Computed values

Task: estimate the DD-RSH-CAM with spin-orbit coupling result for the copper zinc aluminum telluride CuZn2AlTe4 (I-4).
Answer: calculated band gap 2.22 eV